zinc silicate phase II, pressurized to 3 GPa; r2SCAN meta-GGA; calculated smallest direct gap 3.576 eV; vs observed: Zn2SiO4 (willemite, R-3) at ambient pressure: band gap 5.4 eV
Ca8P5H (space group I-4, tetragonal); r2SCAN meta-GGA; energy above hull 47 meV/atom; cohesive energy 3.81 eV/atom; density 2.41 g/cm³
Ga3Al2As2Sb3 (space group R3m, rhombohedral); DFT-LDA; formation energy -0.22 eV/atom
3R beta-CuSCN (space group R3m), N on S's site, in equilibrium with the phases into which the crystal would decompose; r2SCAN with HSE06 band edges; formation energy with Fermi level at valence band top (charge 0) 0.60 eV; formation energy with Fermi level at valence band top (charge -1) 1.49 eV